Y3ScPd4 (space group Pmmm)
functional: DFT-r2SCAN
unscreened Drude plasma frequency ħω_p: 5.64 eV
smallest eigenvalue of the unscreened plasma frequency tensor: 5.14 eV
lowest-energy plasmon: 11.12 eV
plasmonic quality factor −ε1/ε2 at 633 nm: 0.80
absorptance averaged over the solar spectrum in the opaque limit: 39 %
light transmittance τv of a 10 nm layer: 50 %

CuMnLa2N (space group P4/mmm, No. 123)
functional: DFT-r2SCAN
unscreened Drude plasma frequency ħω_p: 3.13 eV
smallest eigenvalue of the unscreened plasma frequency tensor: 2.87 eV
lowest-energy plasmon: 11.63 eV
absorptance averaged over the solar spectrum in the opaque limit: 47 %
light transmittance τv of a 10 nm layer: 34 %
hyperbolic bandwidth: 0.00 eV